DFT results

Task: estimate the BEEF-vdW result for V₅AuC₂ (Immm, orthorhombic).
Answer: electronic density of states near the Fermi level (within about 0.2 eV) 0.726 states/eV per atom

Q: What does SCAN give for BaGeSi (P-6m2)?
A: The electronic density of states near the Fermi level (within about 0.2 eV) is 0.537 states/eV per atom.

Q: What does hybrid DFT (HSE06) give for Sc₃Ni₂Ga (P4/mmm, tetragonal)?
A: The electronic density of states near the Fermi level (within about 0.2 eV) is 0.451 states/eV per atom.

Task: estimate the PBEsol+D3(BJ) result for the (100) BaAg₂Ge₂ surface (I4/mmm, tetragonal) (film thickness 6.8 Å).
Answer: electronic density of states near the Fermi level (within about 0.2 eV) 0.443 states/eV per atom

Q: What does HISS give for W₅Cr (P4/mmm, tetragonal)?
A: The electronic density of states near the Fermi level (within about 0.2 eV) is 0.302 states/eV per atom, the GH is 175.0 GPa, the Hill Young's modulus EH is 447.4 GPa, the c11 is 601.2 GPa, the c12 is 202.7 GPa and the c13 is 203.1 GPa.

Q: What does TPSS give for MoCr₈ (I4/mmm, tetragonal)?
A: The electronic density of states near the Fermi level (within about 0.2 eV) is 0.679 states/eV per atom.

Q: What does vdW-DF3-opt1 give for B19 CdAu?
A: The electronic density of states near the Fermi level (within about 0.2 eV) is 0.292 states/eV per atom and the mean Fermi velocity ⟨vF⟩ is 12.44 10⁵ m/s.

Task: estimate the DFT-LDA result for Cd₂SeTe (P4/nmm, tetragonal).
Answer: electronic density of states near the Fermi level (within about 0.2 eV) 0.362 states/eV per atom

Q: What does DFT (PBEsol) give for Y₃Rh₂PtIn₃ (P-62m, hexagonal) (remark: doubtful)?
A: The electronic density of states near the Fermi level (within about 0.2 eV) is 0.604 states/eV per atom.

Task: estimate the DFT (r2SCAN) result for TiNiAl₃ (P3m1, trigonal) (in the unit cell of TiAgAl₃).
Answer: electronic density of states near the Fermi level (within about 0.2 eV) 0.719 states/eV per atom

Q: What does OFR2 give for epsilon-Ag₃Sn (Pmmn, orthorhombic) ([010], [001] shear strain component = +3%)?
A: The electronic density of states near the Fermi level (within about 0.2 eV) is 0.283 states/eV per atom.

Q: What does r2SCAN+D3(BJ) give for hexagonal close-packed Al (+0.8% uniaxial deformation along [0001])?
A: The electronic density of states near the Fermi level (within about 0.2 eV) is 0.384 states/eV per atom and the mean Fermi velocity ⟨vF⟩ is 15.06 10⁵ m/s.

Task: estimate the hybrid DFT (HSE06) result for Fe₃GeAl₂ (P4/mmm, tetragonal) (remark: doubtful: the cell isn't fully relaxed).
Answer: electronic density of states near the Fermi level (within about 0.2 eV) 0.402 states/eV per atom, spin polarization near EF -50.35 % and largest on-site spin moment 2.768 Bohr magnetons

Task: estimate the DFT (r2SCAN) result for Y₂FeGa₆ (Fm-3m, cubic).
Answer: electronic density of states near the Fermi level (within about 0.2 eV) 0.326 states/eV per atom, spin polarization near EF -29.77 %, GH 36.30 GPa, Hill Young's modulus EH 95.55 GPa, c11 187.4 GPa and c12 36.13 GPa

Task: estimate the DFT (PBEsol) result for YV2Al4 (I4/mmm).
Answer: electronic density of states near the Fermi level (within about 0.2 eV) 0.620 states/eV per atom

Task: estimate the TM result for Ti₂TaW₃ (Cmmm, orthorhombic).
Answer: electronic density of states near the Fermi level (within about 0.2 eV) 1.305 states/eV per atom

Task: estimate the WC result for HfZrSe2Te2 (P-3m1).
Answer: electronic density of states near the Fermi level (within about 0.2 eV) 0.249 states/eV per atom

Q: What does hybrid DFT (HSE06) give for Mn₂P (I4/mcm, tetragonal) ([001], [110] shear strain component = +1.2%)?
A: The electronic density of states near the Fermi level (within about 0.2 eV) is 0.559 states/eV per atom, the total energy per atom referenced to zero strain is -3.183 meV/atom and the shear stress σs is 1.412 GPa.

Q: What does DFT (r2SCAN) give for HgAsP (C2) (-2.4% uniaxial strain along [010])?
A: The electronic density of states near the Fermi level (within about 0.2 eV) is 0.279 states/eV per atom.

Q: What does DFT (r2SCAN) give for the (101) surface of Fe8Si (I4/mmm) (6.2 Å film) (remark: doubtful: this method may have relaxed the cell to another structure than the given one)?
A: The electronic density of states near the Fermi level (within about 0.2 eV) is 0.632 states/eV per atom.